Simulation summary

InSn (I41md, No. 109) by r2SCAN => mean interband contribution to Im ε between 800 and 2500 nm 97.0, spectrally averaged (700–1350 nm) volume-normalised absorption of a small nanosphere in water 1.3 μm² per μm³, spectrally averaged (400–700 nm) volume-normalised absorption of a small nanosphere in water 4.3 μm² per μm³